Computed values

Calculations on K3TlCl6 (P2_1/c) with r2SCAN + SOC yield a valence spin splitting of 0.00 meV, a valence spin splitting coefficient α of 0.00 eV Å, a conduction spin splitting of 0.00 meV and a conduction spin splitting coefficient α of 0.00 eV Å.
With r2SCAN + SOC, we obtain for K2NaAgSe2 (Ibam) a valence spin splitting of 0.00 meV, a valence spin splitting coefficient α of 0.00 eV Å, a conduction spin splitting of 0.00 meV and a conduction spin splitting coefficient α of 0.00 eV Å.